When Ni2AgRbF6 (Fm-3m) is calculated with r²SCAN+U, the cell volume per atom is 13 A^3/atom.